First-principles data

Q: What does anisotropic Eliashberg theory in r²SCAN give for tetragonal Al4 Ni1 Zn1 (I4/mcm, No. 140) (spin-orbit: if heavy)?
A: The anisotropic Migdal–Eliashberg critical temperature Tc (r²SCAN, SOC-corrected where applicable) is 0.3 K.

Task: estimate the r²SCAN+rVV10 result for tetragonal Mn1 Sn1 Sr1 (P4/nmm, No. 129).
Answer: highest Gamma-point phonon wavenumber of the calculated cell 194.6 1/cm and maximum site-projected spin moment 4.321 μ_B

Q: What does r²SCAN+rVV10 give for In4Se (I4/m)?
A: The L* value is 87, the a* (CIELAB colour) is -1, the b* (CIELAB color) is -1 and the chroma in the CIE L*a*b* colour space is 2.

Task: estimate the r2SCAN meta-GGA result for ScOF (Pca21).
Answer: net spin moment 0.00 Bohr magnetons per atom